First-principles data

compound; space group; functional; remark; result
monoclinic CaAlGeN₃; Cc; r²SCAN+rVV10; -; total spin moment 0.00 μB/formula unit
orthorhombic SbBrCl₂; Pnma; r²SCAN+rVV10; -; net magnetic moment 0.00 μB per formula unit
tetragonal LiNi₂Si₂; I4/mmm; r²SCAN; -; total magnetic moment 0.00 μB/formula unit
orthorhombic Ti₂Nb₃B₂; Pmmn; r²SCAN; -; net magnetic moment 0.00 μB per formula unit
orthorhombic Pd₄Co₂Si₃; Amm2; GGA-PBE; another spin order may be lower; magnetic moment 0.85 μB/formula unit
orthorhombic molybdenum tetrafluoride; Fdd2; r²SCAN+U+rVV10; -; total spin moment 0.00 μB per formula unit
hexagonal Ta₂CdC; P6₃/mmc; r²SCAN; -; total spin moment 0.00 μB/formula unit
orthorhombic GeSi₂; Cmcm; r²SCAN; -; net moment per formula unit 0.00 μB
Cs2NaAlP2; Ibam; r²SCAN+rVV10; -; net magnetic moment 0.00 μB per formula unit
cubic Cs₂KRuC₆N₆; Fm-3m; r²SCAN; another spin order may be lower; magnetic moment 1.00 μB per formula unit
rhombohedral CaHf(BO₃)₂; R-3; r²SCAN; -; magnetic moment per formula unit 0.00 μB
tetragonal Ag₃TaO₄; P4₁22; r²SCANh; -; net magnetic moment 0.00 μB per formula unit
trigonal Si₁₀C₁₀F; P-3m1; r²SCAN+rVV10; -; magnetic moment 0.00 μB per formula unit
AlSi4C4N; Pmc21; r²SCAN; -; M_tot per f.u. 0.00 Bohr magnetons
BaMg3S4; Pm; r²SCAN; -; total spin moment 0.00 μB/formula unit
monoclinic InAl₂As₃; Cc; r²SCAN; -; total spin moment per formula unit 0.00 μB
orthorhombic YLuCo₂C₂; Fmmm; GGA-PBEsol; another spin order may be lower; magnetic moment 0.75 μB/formula unit
monoclinic Cu₄Ti₃S₆; P2₁/m; r²SCAN; the magnetic order is undecided; magnetic moment per formula unit 1.28 μB
RbNaPbTiO4; R3; r²SCAN; -; total spin moment per formula unit 0.00 μB
orthorhombic Sc₃As₂; Pnma; r²SCAN; -; total spin moment 0.00 μB per formula unit
Ag5O(SO4)2; I4mm; r²SCAN; -; total magnetic moment 1.00 μB per formula unit
tetragonal CsNaMn₄P₄; P4/mmm; r²SCAN; -; magnetic moment 0.00 μB/formula unit
monoclinic Zr₅O₃; P2₁; r²SCAN; -; net magnetic moment 0.00 μB/formula unit
cubic Li₂NiGa; F-43m; r²SCAN; -; net moment 0.00 μB/formula unit